{"formula": "C12H12BN8Tl", "sg": "P-1", "xc": "r²SCAN+rVV10", "average electron effective mass [m_0]": 4.90}
{"formula": "monoclinic NaAlTeS", "sg": "Cc, no. 9", "xc": "r²SCAN+rVV10", "formation enthalpy [eV per atom]": -1.10}